Calculated properties

## Mn2BiSb (P63/mmc)
r2SCAN results
net moment: 2.01 μB per atom

## NaMnF3 (Pm-3m)
r2SCAN+U results
net moment: 0.00 μB per atom

## YIr2P2 (P4/nmm)
r2SCAN results
net moment: 0.00 μB per atom

## HgTe (P2/c)
r2SCAN+rVV10 results
net moment: 0.00 μB per atom

## Ba2Pd4Sb2S (P-3m1)
r2SCAN results
net moment: 0.00 μB per atom

## La2PdAu (P21/m)
r2SCAN results
net moment: 0.00 μB per atom

## BaAu2Sb2 (P4/nmm)
r2SCAN results
net moment: 0.00 μB per atom

## MgFeInTe4 (P3m1)
r2SCAN results
net moment: 0.00 μB per atom

## Cu2CoMnS4 (I-42m)
r2SCAN results
remark: the magnetic order is undecided
net moment: 0.38 μB per atom

## RbKO (P-62m)
r2SCAN+rVV10 results
net moment: 0.00 μB per atom

## Ni3AlB (Pm-3m)
r2SCAN results
net moment: 0.00 μB per atom

## LiPt3Hg2H (P4/mmm)
r2SCAN results
net moment: 0.00 μB per atom